compound  space group  method  mean hole mass in HSE06 [mₑ]
rhombohedral SrGa₂N₂  R-3m, no. 166  HSE06 with spin-orbit coupling where it matters, averaged at 300 K, over all directions  0.34